Simulation summary

When Bi2Mg4O9 [P-3c1] is calculated with r2SCAN meta-GGA, the unit cell volume (30 atoms) is 344.4 Å³. We ran r2SCAN meta-GGA on Ir2Ni [C2/m] and found that its cell volume (Z = 4) is 159.1 Å³. When AgPdSc2 [Fm-3m] is calculated with vdW-DF2, the unit cell volume (Z = 4) is 325.4 Å³ and the volume per atom is 20.34 Å³. When CoCr2Tl [Fm-3m] is calculated with SevenNet-l3i5 (machine-learned potential), the volume of the unit cell (16 atoms) is 237.4 Å³.